AlH3 [R-3c, no. 167], (0001) biaxial strain, ε = +1.5%
functional: DFT (PBEsol)
modulus of rigidity (Hill average): 44.55 GPa
isotropic Young's modulus in the Voigt–Reuss–Hill (VRH) scheme: 91.61 GPa
second-order elastic constant C11: 77.99 GPa
second-order elastic constant C12: -14.16 GPa
second-order elastic constant C13: 17.41 GPa

HgTaS2 [P-6m2, no. 187]
functional: DFT (PBE)
net magnetic moment μ: 0.00 μ_B/atom

TaVW2 [P4/mmm, no. 123]
functional: r2SCAN meta-GGA
second-order elastic constant C13: 194.0 GPa
second-order elastic constant C33: 377.6 GPa
second-order elastic constant C44: 57.32 GPa
directionally averaged bare plasma frequency: 7.691 eV
ωp (basal plane): 7.688 eV
c-axis Drude plasma frequency: 7.696 eV

MnCrAsO6 [P42nm]
functional: PBE+U
maximum atomic magnetic moment μ_max: 2.63 Bohr magnetons
magnetisation μ0M: 0.00 T
FM stabilisation energy against the most favourable competing order: -9 meV per magnetic atom